formula & symmetry & functional & volume of the unit cell [Å³] & number of atoms in the cell \\
\hline
CsAl(SeO4)2 & P-3 & r²SCAN & 191.6 & 12 \\